Computed values

Hf2TiPt9 [P-3m1]
functional: HSE06
unit cell volume: 188.0 Å³
number of formula units Z: 1

barium lanthanum protactinium oxide Ba2LaPaO6 [Fm-3m, cubic]
functional: r2SCAN
unit cell volume (Z = 4): 740.4 Å³

In [Im-3m, cubic]
functional: PBE
unit cell volume: 55.49 Å³
number of atoms in the cell: 2

cesium copper chloride CsCuCl2 [R-3m, rhombohedral]
functional: r2SCAN+rVV10
unit cell volume (hexagonal axes, 12 atoms): 539.9 Å³

cesium zirconium fluoride Cs2ZrF6 [P-3m1, trigonal]
functional: r2SCAN
unit cell volume: 176.6 Å³
number of formula units Z: 1
volume per atom: 19.62 Å³

NaLiRaSnSe4 [I-4, tetragonal]
functional: PET-MAD-S 1.6 (machine-learned potential)
unit cell volume: 478.7 Å³
number of atoms in the cell: 16

Ta-Nb-W compound Ta8Nb3W2 [P-1, triclinic]
functional: r2SCAN
unit cell volume (13 atoms): 229.4 Å³

Pu-Pt compound PuPt2 [Fd-3m, cubic]
functional: LDA
unit cell volume (Z = 8): 429.0 Å³

sodium lutetium chloride Na3Lu2Cl9 [P1, triclinic]
functional: r2SCAN+rVV10
unit cell volume: 351.3 Å³
number of formula units Z: 1

plattnerite (PbO2)
functional: LDA
unit cell volume (Z = 2): 82.93 Å³

Zr-Hg-Al compound Zr2HgAl [Amm2, orthorhombic]
functional: PET-OMat-S (machine-learned potential)
unit cell volume: 167.5 Å³
number of formula units Z: 2

MgGaAlSeSTe2 [P1, triclinic]
functional: r2SCAN
unit cell volume (Z = 1): 198.0 Å³

Ca2Ru2Si2B [C2/m]
functional: r2SCAN
unit cell volume (14 atoms): 248.9 Å³

indium gallium nitride InGa2N3 [Imm2, orthorhombic]
functional: PET-OMAD-S (machine-learned potential)
unit cell volume (Z = 2): 151.7 Å³

tungsten osmium boride WOs2B6 [P63/mmc, hexagonal]
functional: PBE
unit cell volume: 166.5 Å³
number of formula units Z: 2

lanthanum tungsten oxide La2W2O9 [P21/c, monoclinic]
functional: r2SCAN
unit cell volume (Z = 4): 692.1 Å³

α-quartz SiO2 [P3221]
functional: PET-OMat-S+D3(BJ) (machine-learned potential)
unit cell volume (Z = 3): 113.9 Å³

Be2Si2AsP3 [C2, monoclinic]
functional: PBEsol
unit cell volume: 272.1 Å³
number of formula units Z: 2

pyrite-type PtSb2 [Pa-3, cubic]
functional: PBEsol
unit cell volume: 269.5 Å³
number of formula units Z: 4
volume per atom: 22.46 Å³

Sc2Pd2Ge3 [Cmcm]
functional: PBEsol
unit cell volume: 481.8 Å³
number of atoms in the cell: 28

cobalt palladium platinum silicide CoPdPt6Si4 [Pm, monoclinic]
functional: PBEsol
unit cell volume (Z = 1): 168.3 Å³

gallium arsenide GaAs [P42/mnm, tetragonal]
functional: r2SCAN
unit cell volume (Z = 4): 192.1 Å³

WHf3S4Se4 [R3m]
functional: PBEsol
unit cell volume (hexagonal axes): 789.4 Å³
number of atoms in the cell: 36
volume per atom: 21.93 Å³

Ag2CdSnTe4 [I-42m]
functional: r2SCAN+rVV10
unit cell volume: 533.9 Å³
number of formula units Z: 2